According to r2SCAN, LiLa4PdO8 in Cmmm has an energy offset ΔE to the next same-spin valence band of 0.00 eV.
According to r²SCAN+rVV10, NaCmPo2 in R-3m has an energy offset ΔE to the next same-spin valence band of 0.01 eV.
According to r²SCAN+rVV10, C12H10Co2O11S2 in C2/c, No. 15 has an energy offset ΔE to the next same-spin valence band of 0.00 eV and an E_VBM − E_VBM(opposite spin) of 0.60 eV.
At the r2SCAN level, Gd3RuO7 in Cmcm, No. 63 shows an energy offset ΔE to the next same-spin valence band of 0.00 eV.
At the r2SCAN level, Li2CuHgCl6 in P1, No. 1 shows an energy offset ΔE to the next same-spin valence band of 0.26 eV.
At the r2SCAN level, Sm3ReO7 in Amm2, No. 38 shows an energy offset ΔE to the next same-spin valence band of 0.08 eV.
According to r2SCAN, Cs2Li2RhO4 in Immm, No. 71 has an energy offset ΔE to the next same-spin valence band of 0.23 eV.
According to r2SCAN, Na2SrPuO4 in P2/m, No. 10 has an energy offset ΔE to the next same-spin valence band of 0.14 eV.
According to r²SCAN+U, Zn2MnSbO6 in P21/m, No. 11 has an energy offset ΔE to the next same-spin valence band of 0.24 eV.
At the r²SCAN+U level, Ca2BiMnO6 in C2/m, No. 12 shows an energy offset ΔE to the next same-spin valence band of 0.81 eV.
According to r2SCAN, GdHoCu2O4 in P-3m1, No. 164 has an energy offset ΔE to the next same-spin valence band of 0.00 eV.
According to r²SCAN+U, LiTiMoO4 in Cmcm, No. 63 has an energy offset ΔE to the next same-spin valence band of 0.00 eV.